tetragonal Pd3Pt5 in P4/mmm, #123 by PBEsol => unit cell volume (Z = 1) 118.5 Å³
rhombohedral Cd3MgS2Se2 in R3m, #160 by HISS => unit cell volume (hexagonal axes) 498.8 Å³, number of formula units Z 3
trigonal AlB2N2P in P3m1, #156 by PBEsol => unit cell volume (Z = 2) 113.2 Å³
tetragonal AlRe2 in I4/mmm, #139 by PBEsol (remark: doubtful: it relaxed to a cell whose proportions differ from the given one's by over 8%) => unit cell volume (Z = 2) 84.56 Å³
orthorhombic Cd2S3SeZn2 in Amm2, #38 by PBE => unit cell volume 380.7 Å³, number of formula units Z 2, volume per atom 23.79 Å³
hcp Zn in P63/mmc by MACE-MPA-0 (machine-learned potential) => unit cell volume (2 atoms) 30.37 Å³
beta-B2HfO5 by r2SCAN => unit cell volume 271.7 Å³, number of atoms in the cell 32
L12 CoPt3 by PET-OMat-S (machine-learned potential) => unit cell volume (Z = 1) 58.52 Å³
rhombohedral H4SeY2 in R-3m, #166 by PBEsol => unit cell volume (hexagonal axes, Z = 3) 254.0 Å³
cubic Be3MgSe4 in P-43m, #215 by mBEEF => unit cell volume (8 atoms) 154.0 Å³
trigonal Co2Ge2Ni in P3m1, #156 by HSE06 => unit cell volume (Z = 1) 62.16 Å³
Ca2CdAs2 in Cm by r2SCAN => unit cell volume 1252 Å³, number of formula units Z 10
Zr3Nb2Ga3 in P63/mcm by PBEsol => unit cell volume 293.8 Å³, number of formula units Z 2
chalcopyrite ZnGeAs2 in I-42d by CHGNet 0.3.0 (machine-learned potential) => unit cell volume 380.4 Å³, number of atoms in the cell 16
rhombohedral In4P4SZn in R3m, #160 by MACE-MPA-0 (machine-learned potential) => unit cell volume (hexagonal axes, Z = 3) 767.7 Å³, volume per atom 25.59 Å³
tetragonal Br4CdPb in I41/a, #88 by r2SCAN+rVV10 => unit cell volume (Z = 4) 749.0 Å³, volume per atom 31.21 Å³